Calculated properties

GGA-PBEsol run on Ca2Ti2SnO8 (calcium titanium tin oxide) (C2/m) finished: conventional cell volume (Z = 2) = 333.5 Å³
r2SCAN meta-GGA run on BaZnGe (P63/mmc) finished: unit cell volume = 166.9 Å³, number of formula units Z = 2
GGA-PBEsol run on Na2TeSOF4 (Cm) finished: volume of the conventional unit cell = 310.3 Å³, number of formula units Z = 2, volume per atom = 17.24 Å³
GGA-PBEsol run on ScLuO3 (scandium lutetium oxide) (P3m1) finished: volume of the unit cell = 57.73 Å³, number of atoms in the cell = 5
GGA-PBEsol run on InGa3P2As2 (Cm) finished: cell volume = 723.2 Å³, number of atoms in the cell = 32
GGA-PBEsol run on Li2NbBiO6 (R-3) finished: cell volume V (hexagonal axes) = 336.1 Å³, number of atoms in the cell = 30
r2SCAN meta-GGA run on trisilver arsenate (P-43n) finished: cell volume = 231.4 Å³, number of atoms in the cell = 16, volume per atom = 14.46 Å³
r2SCAN meta-GGA run on BaAg4Se3 (Cmcm) finished: unit cell volume (32 atoms) = 774.5 Å³